Computed values

Ga3B2As4Sb (space group Cm) | PET-MAD-S 1.6 (machine-learned potential) | bulk modulus K: 79 GPa
Al9Fe2Sr (space group P6/mmm) | r2SCAN meta-GGA | bulk modulus K: 81 GPa